{"formula": "B2 MgAu", "xc": "revPBE+D3(BJ)", "cell volume [Å³]": 33.57, "number of formula units Z": 1}
{"formula": "wurtzite ZnS", "sg": "P6₃mc, No. 186", "xc": "PBEsol+U", "cell volume (Z = 2) [Å³]": 73.58}
{"formula": "monoclinic InGaO₃", "sg": "C2/m, No. 12", "xc": "PET-MAD-S 1.6 (machine-learned potential)", "cell volume (Z = 4) [Å³]": 246.0, "volume per atom [Å³]": 12.30}
{"formula": "HfNF", "sg": "C222₁, No. 20", "xc": "DFT (r2SCAN)", "cell volume [Å³]": 156.8, "number of atoms in the cell": 12}